DFT results

We ran r2SCAN, harmonic on MgBe<sub>5</sub>P<sub>4</sub> (No. 10) and found that its ratio of the frequencies just above and just below the lowest phonon gap in r2SCAN (1 for a gapless spectrum) is 1, its zero-point energy (ZPE) calculated with r2SCAN is 65.6 meV/atom and its S<sub>vib</sub>(298 K, r2SCAN) is 174 J/(mol K).